Simulation summary

At the r2SCAN level, Bi8Al7Cr(BO3)16 (P1) shows an average volume per atom of 13.3 Å³ per atom.
At the r2SCAN level, Zr4InGe (P4/mcc) shows a spectral reflectance R(λ) at 450 nm of 46 %, a spectral reflectance R(λ) at 550 nm of 50 %, a spectral reflectance R(λ) at 633 nm of 52 % and a spectral reflectance R(λ) at 650 nm of 53 %.
At the r2SCAN level, Mn5Co6Si (Immm) shows an average volume per atom of 11.3 Å³ per atom.
At the MS-B86bl level, Cu2CaCl4 (P-42m) shows a calculated minimum direct band gap of 1.945 eV.
At the r2SCAN level, diffusion of interstitial Pd in β-Si3N4 (net charge 0) shows a migration energy barrier along the [0 0 1] direction of 0.27 eV.
At the PET-OMat-S (machine-learned potential) level, Na2MnS2 (Ibam) (remark: not the ground state) shows a formation enthalpy of -0.91 eV per atom.
According to r2SCAN, cristobalite-type PON (I212121) has a DOS effective mass md* of the conduction band of 0.77 mₑ, an effective density of states at the conduction band edge at room temperature of 1.7e+19 per cm³, an E_CB2 − E_CB1 of 0.20 eV, an effective hole mass of 2.2 mₑ, a mh* (DOS) of 2.2 mₑ and an effective density of states in the valence band at room temperature of 8.1e+19 per cm³.
At the r2SCAN level, Sc11Rh4 (Fm-3m) shows a theoretical density of 5.03 g/cm^3.
At the r2SCAN level, MnPt15Zn4 (P4/mmm) shows a Mn-projected spin moment magnitude from a calculation with spin-orbit coupling of 4.01 Bohr magnetons and a net spin magnetic moment including spin–orbit interaction of 4.20 μB per formula unit.
According to r2SCAN, RhNi3Cu4 (I4/mmm) (at 10 GPa) has an a-axis length of 3.507 Å, a c-axis lattice parameter of 14.20 Å, a theoretical density of 10.14 g/cm^3, an average nearest-neighbour interatomic distance of 2.455 Å, a distance from copper to the closest atom in its first coordination shell of 2.446 Å and a maximum distance from Cu to its first-shell neighbors of 2.542 Å.
At the HSE06 level, Ca2Ni2Ge(100) surface (C2/c) (8.9 Å film) (remark: doubtful) shows an electronic density of states near the Fermi level (within about 0.2 eV) of 0.461 states/eV per atom.
According to HSE06, Cs2Mg2Te3 (C2/m) has a calculated Eg of 2.53 eV.